DFT results

| Crystal | Symmetry | System | Method | Result |
|---|---|---|---|---|
| CsHg2Br4 | P1 | wavelength: 200, thickness: 2000, diameter: 80, bias: 5, gap: HSE06, bands: semilocal | a photodiode's simulation (drift-diffusion, with HSE06's gap and AMSET on r²SCAN's bands) | photodiode bandwidth 0.43 GHz; quantum efficiency at 200 nm 100 %; bandwidth-efficiency product 0.43 GHz; saturation current density 34.1 A/cm² |
| rhombohedral CaGa$_{2}$Ge$_{2}$As$_{2}$ | #166 | wavelength: 850, thickness: 1000, diameter: 20, bias: 1, gap: HSE06, bands: hse06 | a photodiode's simulation (drift-diffusion, with HSE06's gap and carriers and r²SCAN+rVV10's spectrum) | photodiode bandwidth 28.73 GHz; quantum efficiency at 850 nm 89 %; bandwidth-efficiency product 25.51 GHz; saturation current density 2319.9 A/cm² |